{"compound": "RuPSe", "space_group": "P2₁/c, #14", "method": "DFT (r2SCAN)", "46 component of the elastic stiffness tensor in Voigt notation [GPa]": -22.2}
{"compound": "Sc4FePd3", "space_group": "P4/mmm", "method": "DFT (r2SCAN)", "shear elastic modulus [GPa]": 30.1, "elastic modulus (E) [GPa]": 81.9, "Poisson's coefficient ν": 0.36, "ρ_calc [g/cm³]": 6.59, "incompressibility K [GPa]": 99.2, "AU": 0.54}